Simulation summary

Sn4C3Ge in P63mc
functional: rev-vdW-DF2
unit cell volume (Z = 2): 304.4 Å³

L11 NiCu in R-3m, #166
functional: LAK
unit cell volume (hexagonal axes, 6 atoms): 68.89 Å³

Tb3V in P4/mmm, #123
functional: DFT (r2SCAN)
unit cell volume (Z = 1): 110.8 Å³

SrGe2Te3 in P-3m1, #164
functional: DFT-LDA
unit cell volume: 170.5 Å³
number of formula units Z: 1

LiYSe2 in P-3m1
functional: BLYP
unit cell volume (Z = 1): 99.75 Å³

Cr2OSI2 in Pmm2, #25
functional: r2SCAN+rVV10
unit cell volume: 139.2 Å³
number of formula units Z: 1

SrPbHf2O6 in Amm2
functional: DFT (PBEsol)
unit cell volume: 275.6 Å³
number of atoms in the cell: 20

MgHg2ZnS4 in Pmn21, #31
functional: DFT (r2SCAN)
unit cell volume: 374.4 Å³
number of atoms in the cell: 16